Formula, Space group, Theory, Result
AlBO5V, P2_1/c, r²SCAN+U, cell volume (Z = 4) 344.6 Å³
Ag2Ba2Cl2SeTe, P4mm, r2SCAN, unit cell volume (Z = 1) 224.8 Å³; volume per atom 28.10 Å³